Calculated properties

formula  space group  functional  remark  result
iridium cobalt silicide (IrCoSi₄)  R3̄m, no. 166  r2SCAN meta-GGA  -  unit cell volume (hexagonal axes, 36 atoms) 498.9 Å³
ordered Ta₀.₅Nb₀.₅P  Imm2, no. 44  revPBE  -  volume of the unit cell 128.9 Å³; number of atoms in the cell 8
Ta-Ru-Pt compound TaRu₂Pt  C2/m, no. 12  HSE03  -  unit-cell volume 116.8 Å³; number of atoms in the cell 8
palladium monosilicide  Pm3̄m, no. 221  DFT (PBE)  -  volume of the conventional unit cell 28.87 Å³; number of atoms in the cell 2; volume per atom 14.43 Å³
2H-tungsten diselenide  -  DFT-LDA  -  unit cell volume 117.6 Å³; number of atoms in the cell 6
Sc8CoNi2  C2/m  r2SCAN meta-GGA  -  unit cell volume 427.5 Å³; number of formula units Z 2
FePd  Pm-3m  MACE-MPA-0 (machine-learned potential)  not the ground state  unit cell volume 28.70 Å³; number of atoms in the cell 2; volume per atom 14.35 Å³
SiGe  Imm2, no. 44  Tersoff (force field)  -  unit cell volume 425.5 Å³; number of formula units Z 10; volume per atom 21.27 Å³
indium gallium arsenide (InGa₇As₈)  F4̄3m, no. 216  r2SCAN meta-GGA  -  volume of the unit cell 1500 Å³; number of formula units Z 4
ordered SbGaS₂.₅Se₀.₅  C2, no. 5  SevenNet-l3i5 (machine-learned potential)  -  unit-cell volume (20 atoms) 537.8 Å³; volume per atom 26.89 Å³
Zn₄HgSSe₄  R3m, no. 160  DFT (PBEsol)  -  conventional cell volume (hexagonal axes) 686.2 Å³; number of formula units Z 3; volume per atom 22.87 Å³
AlInSSe  P3m1, no. 156  PBE+D3(BJ)  -  conventional cell volume 200.3 Å³; number of formula units Z 2; volume per atom 25.04 Å³